## SrN2 (C2/c)
PET-MAD-S 1.6 (machine-learned potential) results
cell volume V (Z = 4): 184.9 Å³
volume per atom: 15.41 Å³

## yttrium oxychloride (Pmmn, orthorhombic)
rev-vdW-DF2 results
volume of the unit cell (Z = 2): 130.3 Å³

## NiCoIr2O6 (R3, rhombohedral)
r²SCAN+U results
unit cell volume (hexagonal axes, 30 atoms): 312.3 Å³
volume per atom: 10.41 Å³

## hexagonal rhenium diboride (P6_3/mmc, hexagonal)
RPBE results
volume of the conventional unit cell: 55.68 Å³
number of formula units Z: 2
volume per atom: 9.280 Å³

## TaRhCu4 (F-43m, cubic)
r²SCAN results
volume of the conventional unit cell (Z = 4): 302.6 Å³

## SnGeO4 (C2/m)
rigid-ion Morse (force field) results
conventional cell volume: 524.3 Å³
number of formula units Z: 4

## nickel phosphorus trisulfide (C2/m, monoclinic)
revPBE+D3 results
remark: D3 may have made this false
conventional cell volume: 338.8 Å³
number of atoms in the cell: 20

## Y2Zn2Tl (P4/mbm)
GGA-PBEsol results
cell volume (Z = 2): 221.3 Å³

## CaSnGe4Te6 (Cm, monoclinic)
rev-vdW-DF2 results
unit cell volume (Z = 2): 708.5 Å³

## ZrZnSi (P-62m)
GGA-PBEsol results
unit cell volume (Z = 3): 145.1 Å³

## Li3Cd2SbO6 (Fddd, orthorhombic)
r²SCAN results
cell volume (96 atoms): 1045 Å³

## ordered Mg0.75Zn1.25Ge (P-43m, cubic)
r²SCAN results
unit cell volume (12 atoms): 226.1 Å³
volume per atom: 18.84 Å³

## NbNi5 (F-43m, cubic)
r²SCAN+rVV10 results
unit cell volume (Z = 4): 277.6 Å³

## AuBi2I (P6_3/mmc, hexagonal)
r²SCAN results
unit cell volume: 269.9 Å³
number of atoms in the cell: 8

## Cs6PoO6 (R-3, rhombohedral)
r²SCAN results
volume of the unit cell (hexagonal axes, 39 atoms): 968.4 Å³

## Li6Zr4S11 (C2/m, monoclinic)
r²SCAN results
unit cell volume: 1602 Å³
number of atoms in the cell: 84
volume per atom: 19.07 Å³

## BaPdZn2 (R-3m)
HSE results
cell volume (hexagonal axes): 298.0 Å³
number of formula units Z: 3

## Nb3Cu (Cmmm, orthorhombic)
DFT-LDA results
unit-cell volume: 124.8 Å³
number of formula units Z: 2
volume per atom: 15.60 Å³

## CaIn2Te4 (I-4)
r²SCAN+rVV10 results
unit cell volume: 507.6 Å³
number of atoms in the cell: 14

## ordered Cd3SnS2Te0.5Se1.5 (Fmm2, orthorhombic)
PET-OMat-S (machine-learned potential) results
volume of the unit cell: 1528 Å³
number of atoms in the cell: 64
volume per atom: 23.88 Å³

## CaTiN2 (Pmmn, orthorhombic)
GGA-PBE results
cell volume: 108.4 Å³
number of atoms in the cell: 8
volume per atom: 13.55 Å³

## HgZnSe2 (P3m1)
GGA-PBEsol results
cell volume V (4 atoms): 102.3 Å³
volume per atom: 25.57 Å³

## Zr2Mo3Al (P6_3/mmc, hexagonal)
r²SCAN results
volume of the conventional unit cell: 214.7 Å³
number of formula units Z: 2

## TbBeGe (P6_3/mmc, hexagonal)
r²SCAN results
cell volume V (6 atoms): 108.3 Å³
volume per atom: 18.05 Å³